{"compound": "ZrSeS on HfSe2", "method": "r2SCAN+rVV10", "interlayer binding energy per unit area [meV/Å²]": 13.60, "interfacial distance [Å]": 3.362, "interfacial dipole [eV]": 0.024}
{"compound": "vertical PbO/GaGeTe heterostructure of monolayers", "method": "r2SCAN+rVV10", "interlayer binding energy per unit area [meV/Å²]": 10.8, "interfacial distance [Å]": 3.91, "interfacial dipole [eV]": -0.0518}
{"compound": "vertical MoSSe/HfSSe heterostructure of monolayers", "method": "r2SCAN+rVV10", "interlayer binding energy per unit area [meV/Å²]": 15.74, "interfacial distance [Å]": 3.514, "interfacial dipole [eV]": -0.056}
{"compound": "vertical WSTe/PtTeSe heterostructure of monolayers", "method": "r2SCAN+rVV10", "remark": "unreliable, as it has next to no gap", "interlayer binding energy per unit area [meV/Å²]": 16.9, "interfacial distance [Å]": 3.63}
{"compound": "vertical SnS2/Bi2Te2Se heterostructure of monolayers", "method": "r2SCAN+rVV10", "interlayer binding energy per unit area [meV/Å²]": 13.03, "interfacial distance [Å]": 3.502, "interfacial dipole [eV]": 0.096}
{"compound": "vertical MoTe2/BiTeI heterostructure of monolayers", "method": "r2SCAN+rVV10", "remark": "unreliable, as it has next to no gap", "interlayer binding energy per unit area [meV/Å²]": 13.47, "interfacial distance [Å]": 3.764}
{"compound": "vertical Bi2Te3/SnS2 heterostructure of monolayers", "method": "r2SCAN+rVV10", "interlayer binding energy per unit area [meV/Å²]": 13.15, "interfacial distance [Å]": 3.417}